First-principles data

| formula | symmetry | theory | remark | result |
|---|---|---|---|---|
| WP | P6₃mc | RPBE | - | cell volume V (4 atoms) 66.58 Å³ |
| Ac₃B₃N | P1̄ | DFT (r2SCAN) | - | cell volume V 595.0 Å³; number of formula units Z 4 |
| HgCd4S5 | I-4 | hybrid DFT (HSE06) | - | cell volume V 513.0 Å³; number of formula units Z 2; volume per atom 25.65 Å³ |
| ZrTaNbN3 | C2 | DFT-PBE | - | cell volume V (12 atoms) 134.6 Å³ |
| Na₃Cu₂AuC₆ | C2/m | DFT (r2SCAN) | - | cell volume V 416.2 Å³; number of formula units Z 2; volume per atom 17.34 Å³ |
| TiGe2O6 | C222 | rigid-ion Morse (force field) | - | cell volume V 319.9 Å³; number of atoms in the cell 18; volume per atom 17.77 Å³ |
| CdHg₂Te₃ | Cmc2₁ | vdW-DF3-opt1 | - | cell volume V 844.1 Å³; number of formula units Z 4; volume per atom 35.17 Å³ |
| FeIr₃Rh | Cm | PET-OMat-S (machine-learned potential) | not the ground state | cell volume V (Z = 2) 136.8 Å³ |
| rock-salt CrN | Fm3̄m | PET-OMat-S (machine-learned potential) | not the ground state | cell volume V 70.34 Å³; number of atoms in the cell 8; volume per atom 8.793 Å³ |
| Y2CoSn4 | Amm2 | DFT (r2SCAN) | - | cell volume V (14 atoms) 331.9 Å³; volume per atom 23.71 Å³ |
| V2Ni3Pd | Pmm2 | OFR2 | - | cell volume V 70.81 Å³; number of atoms in the cell 6; volume per atom 11.80 Å³ |
| Cd₂TeSe | I4̄2d | r2SCAN+rVV10 | - | cell volume V 502.1 Å³; number of formula units Z 4; volume per atom 31.38 Å³ |
| tetrataenite (FeNi) | - | SevenNet-l3i5 (machine-learned potential) | - | cell volume V (2 atoms) 22.52 Å³ |
| Ag₂ZnHfTe₄ | I4̄ | B3LYP | - | cell volume V 548.3 Å³; number of formula units Z 2; volume per atom 34.27 Å³ |
| Zr₂Nb₂C₃ | C2/m | DFT (r2SCAN) | - | cell volume V (Z = 2) 193.2 Å³ |
| Rb₂VCl₄ | I4/mmm | r2SCAN+U+rVV10 | - | cell volume V 392.4 Å³; number of formula units Z 2 |
| Rb₂CaBrClI₂ | Immm | DFT-PBEsol | - | cell volume V (Z = 2) 545.0 Å³ |
| SnHfReS₆ | P3m1 | rev-vdW-DF2 | - | cell volume V 187.2 Å³; number of formula units Z 1 |
| In₂Sn₂O₇ | Fd3̄m | DFT (r2SCAN) | - | cell volume V (Z = 8) 1072 Å³ |
| TaWMo₂C₄ | P2/m | PET-OMat-S (machine-learned potential) | - | cell volume V (Z = 1) 85.18 Å³ |
| MoAs₂ | C2/m | DFT (r2SCAN) | - | cell volume V 203.5 Å³; number of atoms in the cell 12; volume per atom 16.96 Å³ |
| In₂GeSnO₇ | Cm | SevenNet-0 (machine-learned potential) | - | cell volume V (22 atoms) 316.1 Å³ |
| HfNb₂TaC₄ | Pmm2 | hybrid DFT (HSE06) | - | cell volume V (Z = 1) 90.86 Å³ |
| CuPt-ordered InGaSb₂ | - | MS2 | - | cell volume V (hexagonal axes) 376.5 Å³; number of formula units Z 3 |